First-principles data

Crystal; Space group; Functional; DOS at E_F with SOC [per eV per atom]
yttrium aluminum telluride (Y3AlTe); No. 12; r2SCAN+rVV10; 0.47